According to r2SCAN meta-GGA, Ir2P2Sr in C2/c has a rigidity modulus of 40.8 GPa, a Young's modulus of 112 GPa, a Poisson's ratio (μ) of 0.37, a mass per unit volume of 9.16 g/cm3, an inverse volume compressibility of 145 GPa and an elastic anisotropy (universal index) of 2.1.